DFT results

a-Co75Zr16B9; DFT (r2SCAN) (remark: a learned potential made the glass); density 8.190 g/cc; formation energy -0.037 eV/atom
Ca3MgTe4 (Cmmm); r2SCAN+rVV10; density 4.44 g/cc; E_compound − E_competing phases 32 meV per atom; cohesive energy Ec 3.97 eV/atom
Fe5GeRh4 (C2/m); DFT (r2SCAN); density 9.65 g/cc; E_compound − E_competing phases 25 meV per atom; cohesive energy Ec 5.15 eV/atom; electronic density of states at the Fermi level N(EF) 0.71 per eV per atom
Ga2Sm (P6/mmm); DFT (r2SCAN); density 7.39 g/cc; E_compound − E_competing phases -69 meV per atom; electronic density of states at the Fermi level N(EF) 0.38 per eV per atom
Ti2O3 (dititanium trioxide) (C2/c); r2SCAN+U; density 4.40 g/cc [measured: Ti2O3 (hexagonal, R-3c): density 4.6 g/cm³ (theoretical density)]
NaBi3Se4 (Pm-3m); r2SCAN+rVV10; density 7.41 g/cc; E_compound − E_competing phases 119 meV per atom; cohesive energy Ec 2.94 eV/atom; electronic density of states at the Fermi level N(EF) 0.63 per eV per atom
AgCu2Ni2Pd (Cmmm); DFT (r2SCAN); density 8.522 g/cc; average nearest-neighbour interatomic distance 2.456 angstrom; a-axis lattice constant 5.175 angstrom; lattice parameter b 8.788 angstrom; c-axis lattice parameter 3.932 angstrom; mean distance between the copper site and the 8 closest atoms 2.548 angstrom
BiFeO6Sb (P312); r2SCAN+U; density 7.10 g/cc
HfTi6Mn8Al (Pm-3m); DFT (r2SCAN); density 6.49 g/cc; cohesive energy Ec 4.12 eV/atom; electronic density of states at the Fermi level N(EF) 1.46 per eV per atom
Au2Cl8CsK (C2), 1/1 SL; hybrid DFT (HSE06); density 3.638 g/cc; average nearest-neighbour interatomic distance 2.494 angstrom; a-axis lattice constant 12.74 angstrom; lattice parameter b 5.940 angstrom; c-axis lattice parameter 10.47 angstrom; lattice angle β of the conventional cell 101.8 °
pilsenite (Bi4Te3) (R-3m); DFT-LDA; density 8.79 g/cc; E_compound − E_competing phases 0 meV per atom [measured: density 8.45 g/cm³ (pilsenite)]
L12 Co3Ti (Pm-3m); DFT (r2SCAN); density 8.08 g/cc; cohesive energy Ec 4.88 eV/atom; electronic density of states at the Fermi level N(EF) 0.85 per eV per atom
Ge3Si (P-4m2); DFT (r2SCAN); density 4.63 g/cc; E_compound − E_competing phases 8 meV per atom; cohesive energy Ec 4.07 eV/atom
EuPt4B (P6/mmm); DFT (r2SCAN); density 15.8 g/cc
Cs6GaInNb8O48W8 (P1); r2SCAN+U; density 5.79 g/cc; E_compound − E_competing phases 29 meV per atom
SrPbF6 (strontium hexafluoroplumbate(IV)) (R-3m); hybrid DFT (HSE06); density 5.739 g/cc; average nearest-neighbour interatomic distance 2.137 angstrom; a-axis lattice constant 7.388 angstrom; c-axis lattice parameter 7.506 angstrom; mean distance between the lead site and the 6 closest atoms 2.058 angstrom
AlCuIn4S8 (P-42m); hybrid DFT (HSE06); density 3.909 g/cc; average nearest-neighbour interatomic distance 2.338 angstrom; a-axis lattice constant 5.626 angstrom; c-axis lattice parameter 10.82 angstrom; mean distance between the sulfur site and the 3 closest atoms 2.422 angstrom
Sc2Ti2O7 (C2/m); DFT (r2SCAN); density 3.66 g/cc; cohesive energy Ec 6.93 eV/atom
La2Ni3Sb4 (P-4m2); DFT (r2SCAN); density 7.72 g/cc
a-Co87Ta13; DFT (r2SCAN) (remark: a learned potential made the glass); density 10.543 g/cc; CN_avg 12.485; mean bond length ⟨d⟩ 2.556 angstrom; formation energy 0.075 eV/atom
Ho2O2Se (P-3m1); r2SCAN+rVV10; density 8.76 g/cc; E_compound − E_competing phases -102 meV per atom
LiMnPb4S11Ta5 (P3m1); r2SCAN+rVV10; density 7.99 g/cc; E_compound − E_competing phases 23 meV per atom; cohesive energy Ec 5.32 eV/atom; electronic density of states at the Fermi level N(EF) 0.21 per eV per atom
melt-quenched amorphous Zr0.57Y0.43O1.388N0.264; r2SCAN+rVV10 (remark: a learned potential made the glass); density 5.377 g/cc; elastic modulus (E) 129.307 GPa; average coordination number of the cations 6.227; mean bond length ⟨d⟩ 2.216 angstrom; formation energy -3.387 eV/atom
amorphous Sn61Ge25In14 oxide; r2SCAN+rVV10 (remark: a learned potential made the glass); density 6.25 g/cc
GaSbTe (Pnma); r2SCAN+rVV10; density 5.65 g/cc; E_compound − E_competing phases 34 meV per atom; cohesive energy Ec 3.02 eV/atom
Ta3Os (Pm-3n), +1.5% uniaxial strain along [110]; DFT (r2SCAN); density 17.80 g/cc; average nearest-neighbour interatomic distance 2.645 angstrom; distance from tantalum to the closest atom in its first coordination shell 2.567 angstrom; first-shell Ta bond distance (max.) 3.176 angstrom; mean strain normal to the load axis -0.482 %
B4InSc3 (P-6m2); DFT (r2SCAN); density 4.60 g/cc; E_compound − E_competing phases 47 meV per atom; cohesive energy Ec 5.67 eV/atom; electronic density of states at the Fermi level N(EF) 0.47 per eV per atom
LaO5TiY (P21/c); DFT (r2SCAN); density 5.14 g/cc; cohesive energy Ec 7.07 eV/atom
CdGaRh2 (P4/mmm); DFT (r2SCAN); density 10.84 g/cc; E_compound − E_competing phases -18 meV per atom; cohesive energy Ec 4.21 eV/atom; electronic density of states at the Fermi level N(EF) 0.32 per eV per atom
GeMg2N4Si (Pmn21); r2SCAN+rVV10; density 3.85 g/cc; E_compound − E_competing phases 54 meV per atom; cohesive energy Ec 5.01 eV/atom
ScSbS3 (Pnma); r2SCAN+rVV10; density 3.98 g/cc; E_compound − E_competing phases 39 meV per atom; cohesive energy Ec 4.48 eV/atom
amorphous Fe64Si19Zr17; DFT (r2SCAN) (remark: a learned potential made the glass); density 6.857 g/cc; formation energy -0.150 eV/atom